{"formula": "Mo₃Se₂S₂Te₂", "sg": "Cm", "xc": "rVV10", "formation energy [eV atom⁻¹]": -0.55}
{"formula": "Ta6Nb5W", "sg": "Immm", "xc": "r²SCAN", "theoretical band gap with SOC [eV]": 0.00}
{"formula": "ScPSe4", "sg": "P-1", "xc": "HSE06 with spin–orbit coupling", "intrinsic charge-carrier density (n_i, 900 K) [cm⁻³]": 5.4e+15}
{"formula": "K₃Sc₂NpS₆", "sg": "C2/m", "case": "237Np Mössbauer spectrum", "xc": "r²SCAN", "neptunium isomer shift referenced to NpAl₂ [mm/s]": 21}
{"formula": "LaAg₂Al₂", "sg": "I4/mmm", "xc": "r²SCAN", "remark": "metallic, and in good metals electrons carry most of the heat", "electronic contribution to the thermal conductivity at room temperature (Wiedemann–Franz law) [W m⁻¹ K⁻¹]": 40, "K/μ": 2.44, "P-wave velocity V_P [km s⁻¹]": 4.45, "v_t [km s⁻¹]": 2.29, "v_m [km s⁻¹]": 2.57, "Debye temperature θ_D [K]": 275, "glass limit of κ_lat [W m⁻¹ K⁻¹]": 0.65}
{"formula": "monoclinic ZrS₃(001) covered by trigonal HfS₂(0001)", "xc": "r2SCAN+rVV10 with HSE06 band edges", "valence band step from ZrS₃ to HfS₂ [eV]": -0.104, "conduction band step from ZrS₃ to HfS₂ [eV]": -0.224}
{"formula": "VNi₄Al", "sg": "C2/m", "xc": "r²SCAN", "stiffness matrix element C11 [GPa]": 377, "stiffness matrix element C12 [GPa]": 120, "stiffness matrix element C13 [GPa]": 145, "stiffness matrix element C22 [GPa]": 311, "stiffness matrix element C23 [GPa]": 182, "stiffness matrix element C33 [GPa]": 314}
{"formula": "Ni₅Te₂O₁₂", "sg": "C2", "xc": "r2SCAN+U", "dE_g/dP [meV/GPa]": 17.0, "theoretical hydrostatic deformation potential of the gap (dE_g/dlnV) [eV]": -1.93, "theoretical V(∂E_g^dir/∂V) [eV]": -1.72, "volume scaling exponent of the magnetic moment": 0.11, "bulk modulus of elasticity [GPa]": 114}
{"formula": "Cs2V5O13", "sg": "I4mm", "xc": "HSE06", "theoretical E_gap [eV]": 2.45}
{"formula": "Rb₂ZnNp₃O₁₂", "sg": "C2/m", "xc": "r²SCAN", "energy above the convex hull [meV atom⁻¹]": 45, "atomisation energy per atom [eV atom⁻¹]": 5.34, "crystallographic density D_x [g/cm^3]": 6.07, "DFT+SOC formation energy [eV atom⁻¹]": -2.613}
{"formula": "BSCCO-2223 (Sr₂Ca₂Bi₂Cu₃O₁₀)", "xc": "r2SCAN+U", "mean atomic volume [Å^3/atom]": 14.0}
{"formula": "β-ThCl₄", "xc": "r2SCAN+rVV10", "theoretical E_gap [eV]": 4.20}
{"formula": "YMgInS₄", "sg": "Imma", "xc": "r²SCAN", "highest lattice vibrational frequency [cm-1]": 380, "highest LO phonon frequency at Γ [cm-1]": 380, "average phonon wavenumber [cm-1]": 201, "equivalent Debye temperature for the first phonon frequency moment [K]": 386, "maximum phonon gap width Δω_max [cm-1]": 0, "zero-point energy [meV atom⁻¹]": 37.4}
{"formula": "RuAl₈", "sg": "I4/mmm", "xc": "r²SCAN", "average volume of ruthenium atoms by Bader partitioning [Å3]": 30.4, "average volume of aluminum atoms by Bader partitioning [Å3]": 13.3}
{"formula": "K₂Mg₂AsP", "sg": "P4mm", "case": "vacant P site", "xc": "r2SCAN+rVV10 with HSE06 band edges", "no. of unpaired electrons for defect charge +2": 1, "no. of unpaired electrons for defect charge +1": 0.00, "no. of unpaired electrons for defect charge 0": 1}
{"formula": "HfRuIn₅", "sg": "P4/mmm", "xc": "r²SCAN", "interband contribution to ε_2 at 3 eV": 20, "interband contribution to ε_2 at 5 eV": 9.5}
{"formula": "Sr₂PdP", "sg": "P2₁/m", "xc": "r2SCAN+rVV10", "average volume of strontium atoms by Bader partitioning [Å3]": 21.0, "average volume of palladium atoms by Bader partitioning [Å3]": 31.8, "average volume of phosphorus atoms by Bader partitioning [Å3]": 32.0}
{"formula": "Ra₂MgF₆", "sg": "I4/mmm", "case": "(100) surface plane, 8.2 Å slab", "xc": "HSE12", "theoretical direct gap E_g,dir [eV]": 7.814}
{"formula": "GeS₂", "sg": "P3₁21", "case": "+1.5% equibiaxial strain in (0001), other strain components zero", "xc": "HSE06", "average distance from each atom to its closest neighbor [Å]": 2.231, "shortest Ge–neighbor distance in the first coordination shell [Å]": 2.231, "distance from Ge to its farthest first-shell neighbor [Å]": 2.245}
{"formula": "Ba₆Ag₂As", "sg": "P2₁/c", "xc": "r²SCAN", "silver electric field gradient (V_zz) [×10²¹ V/m²]": 4.57, "Ag-site field-gradient asymmetry parameter": 0.87, "arsenic electric field gradient (V_zz) [×10²¹ V/m²]": -2.00, "As-site field-gradient asymmetry parameter": 0.50, "abs(C_Q) for As [MHz]": 15.1, "maximum arsenic nuclear quadrupole resonance (NQR) frequency [MHz]": 7.85}
{"formula": "CaMgIn", "sg": "P4/nmm", "xc": "r²SCAN", "absorption cross section per unit volume of a small sphere in water from 400 to 700 nm [μm²/μm³]": 24, "absorption cross section per unit volume of a small sphere in water from 700 to 1350 nm [μm²/μm³]": 5.2}
{"formula": "Co₂FeNiS₆", "sg": "R3", "case": "under uniaxial strain of +1.5% in the [0001] direction, other dimensions fixed", "xc": "LDA", "electronic density of states near the Fermi level (within about 0.2 eV) [states/eV per atom]": 0.459}
{"formula": "ordered AuCd₀.₇₅Zn₀.₂₅", "sg": "Im3̄m", "xc": "r²SCAN", "theoretical E_gap [eV]": 0.00}
{"formula": "Ca₈Fe₅W₃O₂₄", "sg": "P1̄", "xc": "r2SCAN+U", "theoretical band gap with SOC [eV]": 0.00}
{"formula": "NaLa₂(CO₃)₃F", "sg": "P6̄m2", "xc": "r²SCAN", "square root of the per-axis mean-square displacement (MSD) of Na at 298 K [Å]": 0.121, "square root of the per-axis mean-square displacement (MSD) of La at 298 K [Å]": 0.075, "square root of the per-axis mean-square displacement (MSD) of C at 298 K [Å]": 0.084, "square root of the per-axis mean-square displacement (MSD) of O at 298 K [Å]": 0.107, "square root of the per-axis mean-square displacement (MSD) of F at 298 K [Å]": 0.142}
{"formula": "Fm-3m BaF2(111) on Fm-3m Pd(111)", "xc": "r2SCAN+rVV10", "remark": "an idealized interface; this method failed its lab check", "inverse interfacial capacitance density including ionic relaxation [m²/F]": -0.7, "EOT increase with ions allowed to relax [Å]": -0.2}
{"formula": "BaCuIrO5", "sg": "C2/c", "case": "193Ir Mössbauer spectrum", "xc": "r²SCAN", "isomer shift at Ir nuclei with respect to a metallic Ir absorber [mm/s]": 0.56}
{"formula": "SnSbP", "sg": "C2/m", "xc": "HSE06", "theoretical E_gap [eV]": 0.00}
{"formula": "BaPt(BO3)2", "sg": "R-3", "case": "at 300 K", "xc": "r²SCAN", "a-axis lattice thermal conductivity [W m⁻¹ K⁻¹]": 8.7, "κ_L along b [W m⁻¹ K⁻¹]": 8.7, "phonon thermal conductivity parallel to c [W m⁻¹ K⁻¹]": 4.7}
{"formula": "Mg6ZrS8", "sg": "Fm-3m", "xc": "r2SCAN shifted to the HSE06 gap", "refractive index in the long-wavelength limit": 2.34, "high-frequency dielectric constant": 5.47, "RI at 589 nm": 2.46, "Abbe's number": 12, "direct absorption edge (α = 1 μm⁻¹) [eV]": 3.05, "theoretical E_onset − E_g [eV]": 0.04}
{"formula": "junction between GaAs and In₀.₀₆₂₅Al₀.₉₃₇₅P₀.₆₂₅Sb₀.₃₇₅ grown on GaAs(001)", "xc": "HSE06 with spin–orbit coupling", "conduction band step from GaAs to In₀.₀₆₂₅Al₀.₉₃₇₅P₀.₆₂₅Sb₀.₃₇₅ [eV]": -0.011, "valence band step from In₀.₀₆₂₅Al₀.₉₃₇₅P₀.₆₂₅Sb₀.₃₇₅ to GaAs [eV]": -0.014, "theoretical bandgap of GaAs [eV]": 1.304, "theoretical bandgap of In₀.₀₆₂₅Al₀.₉₃₇₅P₀.₆₂₅Sb₀.₃₇₅ [eV]": 1.280}
{"formula": "tetragonal BaWO₄(001) covered by cubic LiCl(100)", "xc": "r2SCAN+rVV10 with HSE06 band edges", "valence band step from BaWO₄ to LiCl [eV]": 1.20, "conduction band step from BaWO₄ to LiCl [eV]": 2.87}